When C₂H₆N₄NaO₄P in C2/c is calculated with r²SCAN+rVV10, the cell volume (Z = 4) is 677.5 Å³.
We ran PBEsol on Sn₂P₂S₆ in Pc and found that its cell volume (Z = 2) is 444.2 Å³ and its volume per atom is 22.21 Å³.